With BEEF-vdW, we obtain for Cl substituting for S in LuSBr in Pmmn (1 in 8) (remark: doubtful: it includes the strain energy of another functional's geometry) an energy of substitution of 1.25 eV.
With r²SCAN, we obtain for LiNbF6 in R-3 a r2SCAN band gap before spin-orbit correction of 6.13 eV.